Calculated properties

Crystal, Space group, Case, Method, Remark, Result, measured
V2CoIr, P4/mmm, -, r2SCAN, -, unscreened plasma energy of the conduction electrons 5.55 eV; lowest unscreened intraband plasma energy over electric-field directions 4.26 eV; lowest bulk plasmon energy 12.27 eV; LSPR quality factor −ε′/ε″ (λ = 633 nm) 0.00; solar absorptance of an opaque sample 35 %; light transmittance τ_v of a 10 nm layer 10 %, -
InGaSe2, P3m1, at 1 GPa, HSE06+D3, -, frequency of the lowest Γ-point optical mode (negative values denote imaginary frequencies) 18.51 cm⁻¹, -
PbHfV2O8, #82, -, r²SCAN+U, -, volume 11.9 Å^3/atom, -
Pd5InBi, #123, -, r2SCAN, -, volume 17.9 Å^3/atom, -
Ni2Te, #164, "(0001) face, treated as non-magnetic", r²SCAN+rVV10, -, E_surf 0.24 J/m2, -
Tl2YGaBr6, R3, -, r²SCAN+rVV10, -, nearest-neighbour Y–Br distance 2.78 Å; nearest-neighbour Ga–Br distance 3.00 Å; nearest-neighbour Tl–Br distance 3.28 Å, -
RbBa2TiO4F, #140, -, G0W0 with spin-orbit coupling, -, calculated E_gap 6.10 eV, -
HfTi6In5, Immm, -, r2SCAN, -, E_f -0.21 eV/atom, -
Ti2Ge, P4/nmm, "Zr substituting for Ti (5-fold site), 1 in 16", HSE06, -, ΔE_sub -0.40 eV, -
Ca2ZrTiSi2O10, P-1, -, HSE06, -, calculated E_gap 5.02 eV, -
Ti6PdBi2, P-62m, -, r2SCAN, -, density of electronic states at ε_F 0.66 per eV per atom, -
KN5 (potassium pentazolate), #62, -, r2SCAN, -, elastic shear modulus 7.6 GPa; E 20.0 GPa; transverse contraction ratio 0.32; calculated density 1.97 g cm⁻³; inverse volume compressibility 17.4 GPa; A_U 1.1, "KN5 (phase not stated): density 2.002 g/cm³ (single crystal, 150 K, X-ray diffraction)"
LiMgCr4Se8, #216, -, r2SCAN, -, magnetic moment per atom 0.79 μB per atom, -
CdS (0001)–MoSi2 interface, -, -, r2SCAN, -, specific interfacial energy 1.40 J/m2, -
NaAgThBr6, #102, -, r²SCAN+rVV10, -, hull distance 42 meV per atom; atomization energy per atom 3.73 eV/atom; calculated density 4.78 g cm⁻³; DFT+SOC formation energy -1.550 eV/atom, -
V2Mo3Al, #12, -, r2SCAN, -, CIE L* 81; a* coordinate in CIELAB color space 1; b* (CIELAB color) 1; chroma C* 2, -
Tl2TiCl5F, #107, -, r²SCAN+rVV10, -, calculated E_gap 1.98 eV, -
Co7Ga, I4/mmm, -, BLYP, doubtful: it includes the strain energy of another functional's geometry, E_f 0.07 eV/atom, -
Mg3RhZn8, #160, -, r2SCAN, -, average QTAIM charge of Mg 1.58 e; average QTAIM charge of Rh -0.97 e; average QTAIM charge of Zn -0.47 e, -
Sc2RuCu, #225, -, PET-OMAD-S (machine-learned potential), -, E_f -0.46 eV/atom, -
RhPdPt14, #38, -, r2SCAN, -, E_f 0.02 eV/atom, -
HoS (holmium monosulfide), #225, -, r2SCAN, -, real part of the dielectric function at 633 nm -8.8; absorptive part ε_2 of the complex permittivity for 633 nm light 1.8, -
TiZrTa2Ge2, I4mm, -, PBEsol, -, electronic density of states near the Fermi level (within about 0.4 eV) 0.553 states/eV per atom, -
C18H15Cl2NO3, #2, -, r²SCAN+rVV10 shifted to the HSE06 gap, -, 589 nm refractive index for polarization 38° off the c-axis 1.68; real part of the refractive index at 589 nm with the electric field 30° off the b axis 1.81; refractive index at 589 nm for light polarized at 44° to a 2.01, -
CdI2 on PtTe2, -, -, r²SCAN+rVV10 with HSE06 band edges, this method failed a lab check: barrier for holes, band offset VBM(PtTe2) − VBM(CdI2) 2.16 eV, -
CoNi5, #123, -, r2SCAN, -, E_f 0.00 eV/atom, -
Zr2Si2TeS, #99, -, r2SCAN, -, wavelength at the reflectance minimum 420 nm; R at the reflectance dip 39 %, -
Y2NiIn, #123, "(110) face, d_slab = 9.6 Å", MGGAC, -, calculated E_gap 0.00 eV, -
KLi2PSe4, #121, -, r²SCAN+rVV10 shifted to the HSE06 gap, -, "calculated absorption onset relative to the band gap 1.01 eV; E_onset (direct absorption, α = 10/μm) 4.08 eV; direct absorption coefficient at 589 nm 0.00 per μm; maximum theoretical PV efficiency for a 0.5-micrometer-thick absorber (direct absorption only) 3.3 %", -
PrCd2, P6/mmm, "neutral Pr vacancy, Pr-rich", r2SCAN, -, defect formation energy without geometry optimisation 2.27 eV, -
wurtzite BP, P63mc, -0.8% uniaxial strain along [0001], PBEsol, -, calculated E_gap 0.83 eV, "unstrained BP (adamantine, F-43m): band gap 2.0 eV (300 K)"
Cs3Cu2I5, #62, -, vdW-DF-cx, -, E_f -1.03 eV/atom, -